Simulation summary

According to MS0, Al3MoRu4 (space group #123) has a cell volume (Z = 1) of 108.7 Å³ and a volume per atom of 13.59 Å³.
At the SevenNet-0 (machine-learned potential) level, Co2Fe3Pd (space group #123) shows a volume of the unit cell of 74.67 Å³, a number of atoms in the cell of 6 and a volume per atom of 12.44 Å³.
According to r²SCAN, Fr2RbCmF6 (space group #225) has a unit cell volume of 964.0 Å³, a number of atoms in the cell of 40 and a volume per atom of 24.10 Å³.
According to r²SCAN+rVV10, O4PdRu (space group #65) has a cell volume V of 126.3 Å³ and a number of formula units Z of 2.